Computed values

Within r²SCAN, rhombohedral Cu1 Ga3 Pt2 in R-3c, No. 167 is found to have an electronic density of states N(E_F) with SO coupling of 0.31 per eV per atom.

Within r²SCAN, tetragonal Ba4 O10 Po3 in I4/mmm, No. 139 is found to have an electronic density of states N(E_F) with SO coupling of 0.001 per eV per atom.

Within r²SCAN, monoclinic La4 Pt2 Rh1 in C2/m, No. 12 is found to have an electronic density of states N(E_F) with SO coupling of 0.76 per eV per atom and a binding energy per atom relative to free atoms (SOC included) of 5.35 eV per atom.

orthorhombic Pd1 Pt1 Ti1 in Pnma, No. 62 was studied in r²SCAN, where its electronic density of states N(E_F) with SO coupling equals 0.56 per eV per atom.

Within r²SCAN, monoclinic Bi1 P2 Pd8 in C2/m, No. 12 is found to have an electronic density of states N(E_F) with SO coupling of 0.38 per eV per atom.

Within r²SCAN, monoclinic Hf2 Pt4 Zn3 in C2/m, No. 12 is found to have an electronic density of states N(E_F) with SO coupling of 0.29 per eV per atom and a binding energy per atom relative to free atoms (SOC included) of 4.95 eV per atom.

Within r²SCAN, orthorhombic Fe1 Ga1 Mn1 Pt1 in Imm2, No. 44 is found to have an electronic density of states N(E_F) with SO coupling of 0.36 per eV per atom.

Within r²SCAN+rVV10, Y3Zr3RuBi2 in P-62m is found to have an electronic density of states N(E_F) with SO coupling of 0.82 per eV per atom.

Na2CaBiF8 in Pmmm was studied in r²SCAN, where its electronic density of states N(E_F) with SO coupling equals 0.20 per eV per atom.

Within r²SCAN, orthorhombic Ir2 Rh1 Sn1 Y3 Zn2 in Amm2, No. 38 is found to have an electronic density of states N(E_F) with SO coupling of 0.65 per eV per atom.

Within r²SCAN, MnIr3 in Pm-3m is found to have an electronic density of states N(E_F) with SO coupling of 0.86 per eV per atom and a binding energy per atom relative to free atoms (SOC included) of 5.83 eV per atom.

Within r²SCAN, monoclinic Ba2 Ni5 Sn4 in C2/m, No. 12 is found to have an electronic density of states N(E_F) with SO coupling of 0.61 per eV per atom.

TaNb2Si2 in P4/mbm was studied in r²SCAN, where its electronic density of states N(E_F) with SO coupling equals 0.50 per eV per atom and its binding energy per atom relative to free atoms (SOC included) equals 6.60 eV per atom.

Within r²SCAN+rVV10, orthorhombic La1 Mg2 Sb2 in Cmcm, No. 63 is found to have an electronic density of states N(E_F) with SO coupling of 0.29 per eV per atom.

Within r²SCAN, monoclinic Ge4 Ir3 Ni1 in Pm, No. 6 is found to have an electronic density of states N(E_F) with SO coupling of 0.31 per eV per atom.

Within r²SCAN, tetragonal Ge1 La1 O1 Pt1 in P4/nmm, No. 129 is found to have an electronic density of states N(E_F) with SO coupling of 0.29 per eV per atom.